Computed values

Fr2MnBr5 in I4mm / r²SCAN + SOC / manganese orbital moment m_orb for S ∥ c: 0.032 μB
NiIr2 in P-3m1, #164 / r²SCAN + SOC / nickel orbital moment m_orb for S ∥ c: 0.055 μB
Sc3CoNi8 in R3m, #160 / r²SCAN + SOC / cobalt orbital moment m_orb for S ∥ c: 0.080 μB / orbital moment per Co atom (M ∥ a): 0.079 μB
Zr4FePt in P4/mcc, #124 / r²SCAN + SOC / orbital moment per Zr atom (M ∥ a): -0.002 μB / orbital moment per Fe atom (M ∥ a): 0.040 μB
CsCu2TcCl8 in C2/m, #12 / r²SCAN + SOC / μ_orb of Cu (spins ∥ [0.45 0 1]): 0.005 μB / μ_orb of Tc (spins ∥ [0.45 0 1]): -0.027 μB / Cu orbital moment for magnetization along [3 0 −1]: 0.058 μB / Tc orbital moment for magnetization along [3 0 −1]: -0.026 μB
YCo2Ga3 in Cmcm, #63 / r²SCAN + SOC / m_orb(Co) for M ∥ b: 0.045 μB
MgCrRh4In2 in P4/mmm, #123 / r²SCAN + SOC / rhodium orbital moment m_orb for S ∥ c: 0.011 μB / orbital moment per Rh atom (M ∥ a): 0.006 μB
Hf6CrSb2 in P-62m, #189 / r²SCAN + SOC / chromium orbital moment m_orb for S ∥ c: -0.085 μB / orbital moment per Cr atom (M ∥ a): -0.103 μB
Sc4Co2CuZn in R-3m, #166 / r²SCAN + SOC / cobalt orbital moment m_orb for S ∥ c: 0.048 μB / copper orbital moment m_orb for S ∥ c: -0.002 μB / orbital moment per Co atom (M ∥ a): 0.048 μB / orbital moment per Cu atom (M ∥ a): -0.002 μB
Mn2RuIr in P4/mmm, #123 / r²SCAN + SOC / manganese orbital moment m_orb for S ∥ c: 0.030 μB / orbital moment per Mn atom (M ∥ a): 0.045 μB
La3BeVS7 in P63, #173 / r²SCAN + SOC / vanadium orbital moment m_orb for S ∥ c: -0.031 μB
Fe12CoGe3 in Pm-3m, #221 / r²SCAN + SOC / orbital moment per Co atom (M ∥ a): 0.069 μB / orbital moment per Ge atom (M ∥ a): 0.002 μB
CaRhRuO6 in P-31c, #163 / r²SCAN + SOC / rhodium orbital moment m_orb for S ∥ c: 0.042 μB / ruthenium orbital moment m_orb for S ∥ c: -0.035 μB / oxygen orbital moment m_orb for S ∥ c: -0.002 μB / Rh orbital moment for magnetization along [1 −1 0]: 0.090 μB / Ru orbital moment for magnetization along [1 −1 0]: -0.034 μB / O orbital moment for magnetization along [1 −1 0]: -0.004 μB
CrCoAs in Pnma, #62 / r²SCAN + SOC / cobalt orbital moment m_orb for S ∥ c: 0.033 μB
In3CrF6 in Fm-3m, #225 / r²SCAN + SOC / Cr orbital moment for magnetization along [1 1 −1]: -0.026 μB / Cr orbital moment for magnetization along [1 −1 0]: -0.026 μB
Zr2Co3Ru in R-3m / r²SCAN + SOC / cobalt orbital moment m_orb for S ∥ c: 0.075 μB / orbital moment per Co atom (M ∥ a): 0.084 μB